{"compound": "FeNi7", "space_group": "Cmmm", "method": "PET-OMat-S (machine-learned potential)", "volume of the unit cell [Å³]": 173.9, "number of atoms in the cell": 16}
{"compound": "MgIrGa2", "space_group": "P42/mnm", "method": "GGA-PBE", "cell volume (16 atoms) [Å³]": 297.9, "volume per atom [Å³]": 18.62}
{"compound": "In7Te10", "space_group": "R32", "method": "r2SCAN+rVV10", "cell volume (hexagonal axes, 102 atoms) [Å³]": 3706}
{"compound": "HfPtSi", "space_group": "Pnma", "method": "PET-OMat-S (machine-learned potential)", "cell volume V (Z = 4) [Å³]": 194.4}
{"compound": "LiMg2InTe4", "space_group": "Pmn21", "method": "r2SCAN+rVV10", "unit cell volume [Å³]": 530.2, "number of atoms in the cell": 16}
{"compound": "SrTiO3 (strontium titanium oxide)", "space_group": "P4mm", "method": "GGA-PBEsol", "conventional cell volume (Z = 1) [Å³]": 59.21, "volume per atom [Å³]": 11.84}
{"compound": "NbAl5", "space_group": "R32", "method": "TM", "unit cell volume (hexagonal axes, Z = 3) [Å³]": 285.7, "volume per atom [Å³]": 15.87}
{"compound": "Cs2FeH4", "space_group": "I4/mmm", "method": "GGA-PBEsol", "unit cell volume (14 atoms) [Å³]": 322.7}
{"compound": "IrSn2", "space_group": "Fm-3m", "method": "r²SCAN", "unit cell volume (Z = 4) [Å³]": 258.5}
{"compound": "TaWO5(ClO2)", "space_group": "P-1", "method": "r2SCAN+rVV10", "cell volume V [Å³]": 278.0, "number of atoms in the cell": 20}
{"compound": "Sc5AsTe4", "space_group": "Immm", "method": "MACE-MPA-0 (machine-learned potential)", "volume of the conventional unit cell (20 atoms) [Å³]": 492.2}
{"compound": "Ga2TeS", "space_group": "R3m", "method": "HSE06+D3", "unit cell volume (hexagonal axes) [Å³]": 316.8, "number of atoms in the cell": 12, "volume per atom [Å³]": 26.40}
{"compound": "η-W3Co3C", "method": "GGA-PBE", "volume of the conventional unit cell (Z = 16) [Å³]": 1354}
{"compound": "LuRu2Si2", "space_group": "I4/mmm", "method": "SevenNet-0 (machine-learned potential)", "unit cell volume [Å³]": 164.2, "number of formula units Z": 2}
{"compound": "LiTiSi2O6", "space_group": "C2/c", "method": "r²SCAN", "cell volume [Å³]": 420.1, "number of formula units Z": 4}
{"compound": "Nb4TaC3N2", "space_group": "Amm2", "method": "GGA-PBE", "conventional cell volume [Å³]": 225.4, "number of formula units Z": 2}